Computed values

At the DFT (LDA) level, NbWRu6Si4 (niobium tungsten ruthenium silicide) in I4/mmm, tetragonal (at 2 GPa) shows an average DOS within approximately ±0.4 eV of the Fermi level of 0.501 states/eV per atom. According to DFT-r2SCAN, Zr2Fe2Ga intermetallic in P4/mbm, tetragonal has a mean-field critical temperature of 1320 K, a Weiss temperature θW of 1320 K and a magnon bandwidth W of 751 meV. According to DFT-r2SCAN, HfTi5Fe4 intermetallic in P4/mmm, tetragonal has a mean atomic volume of 14.0 A^3/atom. According to r²SCAN shifted to the HSE06 gap, BaV2SiO8 in P-3 has a refractive index at 589 nm (E ⊥ c) of 2.00 and a refractive index along the c axis at 589 nm of 2.03. At the DFT-r2SCAN level, CaIrAl4 intermetallic in Pmma, orthorhombic shows a plasma frequency ωp of 3.78 eV, an rms Fermi velocity ⟨v_F²⟩^(1/2) of 6.31 ×10⁵ m/s, a product of electrical resistivity ρ and carrier mean free path λ of 23.3 ×10⁻¹⁶ Ω m², a smallest intraband plasma frequency of 3.16 eV, a Drude plasma energy (maximum over directions) of 4.68 eV and a ρ0λ along the best axis of 16.5 ×10⁻¹⁶ Ω m². According to r²SCAN+U, BiMg2CrO6 (bismuth magnesium chromium oxide) in Cmcm, orthorhombic has a me* of 2.50 m0. At the DFT-r2SCAN level, TaNbV2Ni2 intermetallic in Amm2, orthorhombic shows an imaginary dielectric function ε2 (interband only) at 3 eV of 20 and an imaginary dielectric function ε2 (interband only) at 5 eV of 12. At the DFT-r2SCAN level, Sc4AgAl3 intermetallic in P4/mmm, tetragonal shows an average Sc Bader charge of 1.36 e, an average Ag Bader charge of -1.49 e and an average Al Bader charge of -1.31 e. According to HSE06+BSE, SrSnN2O8 in C2/m has a lowest direct exciton binding energy of 1.045 eV and a RI at 589 nm (incl. excitons) of 1.861. At the DFT-r2SCAN level, K2MgWO2(PO4)2 in P41212 shows a mean Bader atomic volume of potassium of 20.0 Å³, a mean Bader atomic volume of magnesium of 4.6 Å³, a mean Bader atomic volume of tungsten of 8.9 Å³, a mean Bader atomic volume of phosphorus of 2.8 Å³ and a mean Bader atomic volume of oxygen of 15.9 Å³. At the DFT-HSE06 level, Ga2Al2NP3 in P3m1 (+3% uniaxial strain along [0001], other dimensions held) shows a calculated smallest direct gap of 0.657 eV, an energy difference ΔE with respect to the unstrained lattice of 9.337 meV/atom and a uniaxial stress (tension positive) of 6.532 GPa. At the DFT-r2SCAN level, Y2Mo4O15 (yttrium molybdenum oxide) in P21/c, monoclinic shows an electron Fröhlich coupling constant of 4.79, a polaron binding energy E_pol (electron) of 300 meV, a polaron mass for electrons of 10 m0 and an average LO phonon energy of 59 meV. At the DFT-r2SCAN level, a (101)-oriented surface of SrPtAuSn2 intermetallic in P4/nmm, tetragonal (AuSn-terminated, with PtSn beneath) shows an E_vac − EF of 4.55 eV. At the r²SCAN+D3(BJ) level, AlGa2InP3Sb in Cm, monoclinic shows a harmonic average of the effective mass of holes over crystal directions of 0.235 m0. According to DFT-HSE06, a film, in (010) orientation, of Sc2Ni2Zn intermetallic (about 8 Å thick (on the ordered crystal's own axes), with Co for the outermost Ni) has an E_vac − EF of 3.63 eV. At the DFT-HSE06 level, TiCr3 in Immm shows an average DOS within approximately ±0.2 eV of the Fermi level of 0.466 states/eV per atom and a Fermi velocity averaged over the Fermi surface of 4.879 10⁵ m/s.